compound; symmetry; method; magnetic moment [μB per formula unit]
F2Li4O2; P63/mmc; rev-vdW-DF2; 0.00
Ba3P4Sc2; I41/acd; DFT-r2SCAN; 0.00
hexagonal Laves phase Be2Fe; -; PW91; 1.72
Fe13Ge2; C2/m; DFT-r2SCAN; 33.36